Simulation summary

We ran PET-OMat-S (machine-learned potential) on Pt3PdGeSi3 (Pm) and found that its unit cell volume (8 atoms) is 125.2 Å³ and its volume per atom is 15.65 Å³. We ran MACE-MPA-0 (machine-learned potential) on ordered Mg2Sn0.5Ge0.5O4 (F-43m, no. 216) and found that its volume of the conventional unit cell (56 atoms) is 622.0 Å³. When InMg2Y3 (P4/mmm, no. 123) is calculated with r2SCAN, the unit cell volume is 163.2 Å³ and the number of formula units Z is 1. We ran r2SCAN on NaIO4 (P21/c) and found that its cell volume (12 atoms) is 152.4 Å³. When YInN2 (I41/amd) is calculated with PBE, the volume of the unit cell (Z = 4) is 223.3 Å³. We ran PET-OMAD-S (machine-learned potential) on Li2InSb (P4/mmm) and found that its cell volume (Z = 1) is 78.87 Å³ and its volume per atom is 19.72 Å³. When Ba2LaPd4Y (P2/c, no. 13) is calculated with r2SCAN, the unit cell volume is 443.5 Å³, the number of atoms in the cell is 16 and the volume per atom is 27.72 Å³. We ran r2SCAN+rVV10 on B24Br6FN22O2Sb5 (P1, no. 1) and found that its conventional cell volume (Z = 1) is 852.0 Å³. We ran B3LYP on In3Tm (Pm-3m, no. 221) and found that its unit cell volume is 101.6 Å³ and its number of atoms in the cell is 4. We ran HSE06 on CTeY2 (R-3m, no. 166) and found that its cell volume V (hexagonal axes) is 266.3 Å³, its number of atoms in the cell is 12 and its volume per atom is 22.19 Å³. When As4BaCo2Nb2 (P-6m2, no. 187) is calculated with r2SCAN, the cell volume (9 atoms) is 188.8 Å³ and the volume per atom is 20.98 Å³. When Ag2CoAl3 (P4/mmm) is calculated with WC, the volume of the conventional unit cell is 86.67 Å³ and the number of atoms in the cell is 6.